| Formula | Space group | Theory | Remark | Result |
|---|---|---|---|---|
| La2Zn | P4/mmm | DFT (r2SCAN) | - | energy above hull 10 meV/atom; cohesive energy 3.34 eV/atom; states at Fermi level 0.93 per eV per atom; unenhanced Sommerfeld coefficient 6.60 mJ/(mol K²); density 6.24 g/cm³ |
| Tl3Sc2VSe6 | C2/m, monoclinic | r²SCAN+rVV10 | - | energy above hull 22 meV/atom; cohesive energy 4.27 eV/atom; states at Fermi level 0.10 per eV per atom; unenhanced Sommerfeld coefficient 2.9 mJ/(mol K²); density 6.84 g/cm³; formation energy with spin-orbit coupling -1.180 eV/atom |
| CaCoSn2 | Cmcm, orthorhombic | DFT (r2SCAN) | - | energy above hull 105 meV/atom; cohesive energy 3.64 eV/atom; states at Fermi level 0.40 per eV per atom; unenhanced Sommerfeld coefficient 3.76 mJ/(mol K²); density 6.57 g/cm³; formation energy with spin-orbit coupling -0.306 eV/atom |
| Mg5In2Sn | Immm, orthorhombic | DFT (r2SCAN) | - | energy above hull 59 meV/atom; cohesive energy 2.20 eV/atom; states at Fermi level 0.36 per eV per atom; unenhanced Sommerfeld coefficient 6.72 mJ/(mol K²); density 4.33 g/cm³; formation energy with spin-orbit coupling -0.122 eV/atom |
| Mg3Pd6Cu | P21/m, monoclinic | DFT (r2SCAN) | - | energy above hull 32 meV/atom; cohesive energy 3.87 eV/atom; states at Fermi level 0.24 per eV per atom; unenhanced Sommerfeld coefficient 5.7 mJ/(mol K²); density 8.59 g/cm³ |
| Y2Pd4ZnSi3 | P-4m2, tetragonal | DFT (r2SCAN) | - | energy above hull 34 meV/atom; cohesive energy 4.90 eV/atom; states at Fermi level 0.46 per eV per atom; unenhanced Sommerfeld coefficient 10.8 mJ/(mol K²); density 7.23 g/cm³ |
| TbRe2SiC | Cmcm, orthorhombic | DFT (r2SCAN) | 4f levels left out | energy above hull 0.0 meV/atom; states at Fermi level 0.43 per eV per atom; unenhanced Sommerfeld coefficient 5.05 mJ/(mol K²); density 12.23 g/cm³; formation energy with spin-orbit coupling -0.541 eV/atom |
| Fe2AuAl3 | P4/mmm, tetragonal | DFT (r2SCAN) | - | energy above hull 119 meV/atom; cohesive energy 4.16 eV/atom; states at Fermi level 0.47 per eV per atom; unenhanced Sommerfeld coefficient 6.72 mJ/(mol K²); density 8.09 g/cm³; formation energy with spin-orbit coupling -0.243 eV/atom |
| Y5Pt4 | Pnma | DFT (r2SCAN) | - | energy above hull 9 meV/atom; cohesive energy 6.04 eV/atom; states at Fermi level 0.71 per eV per atom; unenhanced Sommerfeld coefficient 14.94 mJ/(mol K²); density 9.79 g/cm³; formation energy with spin-orbit coupling -1.205 eV/atom |
| TaNbW2 | F-43m, cubic | DFT (r2SCAN) | - | energy above hull 27 meV/atom; cohesive energy 7.64 eV/atom; states at Fermi level 0.73 per eV per atom; unenhanced Sommerfeld coefficient 6.92 mJ/(mol K²); density 15.9 g/cm³; formation energy with spin-orbit coupling -0.056 eV/atom |
| TiMnAl2 | Cmcm | DFT (r2SCAN) | - | energy above hull 149 meV/atom; cohesive energy 4.02 eV/atom; states at Fermi level 0.32 per eV per atom; unenhanced Sommerfeld coefficient 2.96 mJ/(mol K²); density 4.15 g/cm³ |
| Sr2Rh5Cu5 | Pmmm, orthorhombic | DFT (r2SCAN) | - | energy above hull 18 meV/atom; cohesive energy 4.32 eV/atom; states at Fermi level 0.59 per eV per atom; unenhanced Sommerfeld coefficient 16.8 mJ/(mol K²); density 8.49 g/cm³ |
| Y3Sn2 | P4/mbm, tetragonal | DFT (r2SCAN) | - | energy above hull 79 meV/atom; cohesive energy 4.57 eV/atom; states at Fermi level 0.78 per eV per atom; unenhanced Sommerfeld coefficient 9.25 mJ/(mol K²); density 5.86 g/cm³; formation energy with spin-orbit coupling -0.799 eV/atom |
| YZrCu4 | Pmmm, orthorhombic | DFT (r2SCAN) | - | energy above hull 66 meV/atom; cohesive energy 4.38 eV/atom; states at Fermi level 0.65 per eV per atom; unenhanced Sommerfeld coefficient 9.12 mJ/(mol K²); density 7.27 g/cm³ |
| MgRhIn5 | P4/mmm, tetragonal | DFT (r2SCAN) | - | energy above hull 60 meV/atom; cohesive energy 2.95 eV/atom; states at Fermi level 0.38 per eV per atom; unenhanced Sommerfeld coefficient 6.23 mJ/(mol K²); density 7.39 g/cm³ |
| Ca2Cu3Ga5 | P-4m2 | DFT (r2SCAN) | - | energy above hull 75 meV/atom; cohesive energy 3.33 eV/atom; states at Fermi level 0.32 per eV per atom; unenhanced Sommerfeld coefficient 7.6 mJ/(mol K²); density 5.66 g/cm³ |
| Ir2AuB2 | I4/mmm, tetragonal | DFT (r2SCAN) | - | energy above hull 49 meV/atom; cohesive energy 6.17 eV/atom; states at Fermi level 0.25 per eV per atom; unenhanced Sommerfeld coefficient 3.00 mJ/(mol K²); density 16.47 g/cm³; formation energy with spin-orbit coupling -0.148 eV/atom |
| Ag6Zn12Al | R-3, rhombohedral | DFT (r2SCAN) | - | energy above hull 40 meV/atom; cohesive energy 2.03 eV/atom; states at Fermi level 0.17 per eV per atom; unenhanced Sommerfeld coefficient 7.8 mJ/(mol K²); density 8.24 g/cm³ |
| Zn2Al5 | C2/c, monoclinic | DFT (r2SCAN) | - | energy above hull 81 meV/atom; cohesive energy 2.91 eV/atom; states at Fermi level 0.36 per eV per atom; unenhanced Sommerfeld coefficient 5.95 mJ/(mol K²); density 3.95 g/cm³ |
| Cs7Au5H2 | Immm, orthorhombic | DFT (r2SCAN) | - | energy above hull 54 meV/atom; cohesive energy 2.18 eV/atom; states at Fermi level 0.47 per eV per atom; unenhanced Sommerfeld coefficient 15.4 mJ/(mol K²); density 6.02 g/cm³; formation energy with spin-orbit coupling -0.255 eV/atom |
| Ti4SnC2S | P-6m2, hexagonal | DFT (r2SCAN) | - | energy above hull 0.0 meV/atom; cohesive energy 6.14 eV/atom; states at Fermi level 0.45 per eV per atom; unenhanced Sommerfeld coefficient 8.48 mJ/(mol K²); density 5.56 g/cm³; formation energy with spin-orbit coupling -1.115 eV/atom |
| V5CoIr4 | P4/mmm, tetragonal | DFT (r2SCAN) | - | energy above hull 79 meV/atom; cohesive energy 6.12 eV/atom; states at Fermi level 0.92 per eV per atom; unenhanced Sommerfeld coefficient 21.7 mJ/(mol K²); density 13.44 g/cm³; formation energy with spin-orbit coupling -0.458 eV/atom |
| Pd2CrSe4 | P4122 | DFT (r2SCAN) | - | energy above hull 43 meV/atom; cohesive energy 3.61 eV/atom; states at Fermi level 0.38 per eV per atom; unenhanced Sommerfeld coefficient 6.23 mJ/(mol K²); density 6.64 g/cm³ |
| MnPd3 | P63/mmc, hexagonal | DFT (r2SCAN) | - | energy above hull 23 meV/atom; cohesive energy 4.22 eV/atom; states at Fermi level 0.80 per eV per atom; unenhanced Sommerfeld coefficient 7.56 mJ/(mol K²); density 10.41 g/cm³ |